LaMg9Zn3 [No. 12] / DFT (r2SCAN) / unscreened plasma energy of free electrons 4.36 eV / least unscreened plasma energy over polarisations 3.55 eV / lowest plasmon 11.19 eV / plasmonic quality −ε1/ε2 at 633 nm 1.0 / sunlight absorbed by an opaque piece 25 % / daylight through a 10 nm film 19 %
Hf3N8Zr5 [No. 166] / DFT (r2SCAN) / unscreened plasma energy of free electrons 7.56 eV / least unscreened plasma energy over polarisations 7.17 eV / lowest plasmon 3.35 eV / width of clear window above plasmon 0.01 eV / plasmonic quality −ε1/ε2 at 633 nm 8.1 / sunlight absorbed by an opaque piece 11 %